Simulation summary

CdCa₂Cs₃Cl₉ [P-3m1, No. 164]
functional: r2SCAN+rVV10
energy separation ΔE to the next valence band: 0.00 eV

C₂₀H₁₅OPS₂ [P-1, No. 2]
functional: r2SCAN+rVV10
energy separation ΔE to the next valence band: 0.29 eV

GaScAg₂Se₄ [I-4, No. 82]
functional: r2SCAN+rVV10
energy separation ΔE to the next valence band: 0.14 eV

PaCaNaO₄ [Imma, No. 74]
functional: DFT-r2SCAN
energy separation ΔE to the next valence band: 0.14 eV